Calculated properties

Q: What does r2SCAN give for CaNi5B2 (calcium nickel boride) (Immm)?
A: The energy above the convex hull is 36 meV per atom, the E_coh is 5.01 eV atom⁻¹, the total density of states (TDOS) at EF is 0.41 per eV per atom, the bare linear specific-heat coefficient γb is 7.76 mJ/(mol K²) and the ρ_calc is 6.65 g/cc.

Task: estimate the r2SCAN result for Ca2CuAuN (P4/mmm).
Answer: energy above the convex hull 62 meV per atom, E_coh 3.93 eV atom⁻¹, total density of states (TDOS) at EF 0.42 per eV per atom, bare linear specific-heat coefficient γb 4.95 mJ/(mol K²), ρ_calc 6.42 g/cc and formation enthalpy with spin-orbit coupling -0.676 eV atom⁻¹

Q: What does r2SCAN+rVV10 give for glassy As39Se61 (remark: a learned potential made the glass)?
A: The vibrational entropy (300 K) is 5.06 k_B per atom and the zero-point vibrational energy is 26.0 meV per atom.

Q: What does r2SCAN+rVV10 give for CrTi4Te8 (C2/m)?
A: The energy above the convex hull is 4 meV per atom, the E_coh is 4.13 eV atom⁻¹, the total density of states (TDOS) at EF is 0.45 per eV per atom, the bare linear specific-heat coefficient γb is 13.8 mJ/(mol K²), the ρ_calc is 6.23 g/cc and the formation enthalpy with spin-orbit coupling is -0.779 eV atom⁻¹.

Task: estimate the PBEsol result for Ag3Cu (P4/mmm).
Answer: lowest q = 0 optical phonon frequency ν_opt (minus sign if imaginary) 88.96 cm-1, directionally averaged linear coefficient of thermal expansion (CTE) at 300 K 16.69 ×10⁻⁶ K⁻¹, overall Grueneisen parameter (T = 300 K) 2.415, constant-pressure heat capacity at 300 K 100.76 J/(mol K) and third-law entropy at 298.15 K 158.92 J/(mol K)

Q: What does r2SCAN give for MgZnTi2O6 (magnesium zinc titanium oxide) (R3)?
A: The molar heat capacity at constant volume at 50 K is 16 J/(mol K), the molar heat capacity at constant volume at 100 K is 62 J/(mol K), the molar heat capacity at constant volume at 200 K is 142 J/(mol K), the molar heat capacity at constant volume at 298 K is 186 J/(mol K), the molar heat capacity at constant volume at 600 K is 230 J/(mol K) and the molar heat capacity at constant volume at 1000 K is 242 J/(mol K).

Task: estimate the r2SCAN result for La2ZnPdO6 (lanthanum zinc palladium oxide) (P21/c).
Answer: molar heat capacity at constant volume at 50 K 36 J/(mol K), molar heat capacity at constant volume at 100 K 94 J/(mol K), molar heat capacity at constant volume at 200 K 169 J/(mol K), molar heat capacity at constant volume at 298 K 204 J/(mol K), molar heat capacity at constant volume at 600 K 236 J/(mol K) and molar heat capacity at constant volume at 1000 K 244 J/(mol K)

Q: What does r2SCAN give for V3GeC (Cmcm)?
A: The energy above the convex hull is 0.0 meV per atom, the E_coh is 5.64 eV atom⁻¹, the total density of states (TDOS) at EF is 0.55 per eV per atom, the bare linear specific-heat coefficient γb is 6.50 mJ/(mol K²) and the ρ_calc is 6.63 g/cc.

Task: estimate the PET-OMAD-S (machine-learned potential) result for K4CdAs2 (potassium cadmium arsenide) (R-3m).
Answer: directionally averaged linear coefficient of thermal expansion (CTE) at 300 K 32.31 ×10⁻⁶ K⁻¹, CTE perpendicular to c at 300 K 4.836 ×10⁻⁶ K⁻¹, c-axis coefficient of thermal expansion (CTE) at 300 K 87.27 ×10⁻⁶ K⁻¹, overall Grueneisen parameter (T = 300 K) 1.328, constant-pressure heat capacity at 300 K 177.24 J/(mol K) and third-law entropy at 298.15 K 331.03 J/(mol K)

Q: What does PBEsol+DMFT give for intermetallic Ti3Cu4 (I4/mmm) (+2% biaxial strain in the (001) plane)?
A: The electronic specific-heat coefficient γ is 14.994 mJ/(mol K²).

Task: estimate the r2SCAN result for YIrSi (Pnma).
Answer: vibrational entropy S_vib at T = 50 K 9.0 J/(mol K), vibrational entropy S_vib at T = 100 K 30.9 J/(mol K), vibrational entropy S_vib at T = 200 K 68.4 J/(mol K), vibrational entropy S_vib at T = 298 K 94.5 J/(mol K), vibrational entropy S_vib at T = 600 K 144.6 J/(mol K) and vibrational entropy S_vib at T = 1000 K 182.4 J/(mol K)

Task: estimate the r2SCAN+rVV10 result for C28H26FeN4O18 (P-1).
Answer: energy above the convex hull 178 meV per atom, E_coh 5.12 eV atom⁻¹, total density of states (TDOS) at EF 0.11 per eV per atom, bare linear specific-heat coefficient γb 20.8 mJ/(mol K²) and ρ_calc 1.86 g/cc

Q: What does r2SCAN+U give for Cr2O(PO4) (C2/c)?
A: The vibrational entropy S_vib at T = 50 K is 5.6 J/(mol K), the vibrational entropy S_vib at T = 100 K is 26.4 J/(mol K), the vibrational entropy S_vib at T = 200 K is 77.6 J/(mol K), the vibrational entropy S_vib at T = 298 K is 124.8 J/(mol K), the vibrational entropy S_vib at T = 600 K is 234.4 J/(mol K) and the vibrational entropy S_vib at T = 1000 K is 328.0 J/(mol K).

Q: What does r2SCAN+rVV10 give for NaAgCl5 (C2/c)?
A: The energy above the convex hull is 83 meV per atom, the E_coh is 2.39 eV atom⁻¹, the total density of states (TDOS) at EF is 0.10 per eV per atom, the bare linear specific-heat coefficient γb is 1.61 mJ/(mol K²) and the ρ_calc is 2.52 g/cc.

Q: What does r2SCAN+rVV10 give for AsTe3 (R-3m)?
A: The energy above the convex hull is 100 meV per atom, the E_coh is 2.55 eV atom⁻¹, the total density of states (TDOS) at EF is 0.52 per eV per atom, the bare linear specific-heat coefficient γb is 4.92 mJ/(mol K²), the ρ_calc is 6.69 g/cc and the formation enthalpy with spin-orbit coupling is 0.093 eV atom⁻¹.

Q: What does r2SCAN give for WNi6Zn (P4/mmm)?
A: The energy above the convex hull is 0.0 meV per atom, the E_coh is 4.80 eV atom⁻¹, the total density of states (TDOS) at EF is 0.14 per eV per atom, the bare linear specific-heat coefficient γb is 2.72 mJ/(mol K²), the ρ_calc is 11.08 g/cc and the formation enthalpy with spin-orbit coupling is -0.123 eV atom⁻¹.